Compound & Symmetry & Functional & Result \\
\hline
B6NP4As & P3m1 & r²SCAN & unit cell volume 133.0 Å³; number of atoms in the cell 12 \\
LaCoAl4 & Cmcm & r²SCAN & unit cell volume (24 atoms) 438.6 Å³ \\